BePd2S3 (space group C2/m) by r2SCAN → volume of the conventional unit cell (24 atoms) 446.6 Å³
Zr4NiCu (space group I422) by EAM (force field) → volume of the conventional unit cell (Z = 2) 215.3 Å³, volume per atom 17.94 Å³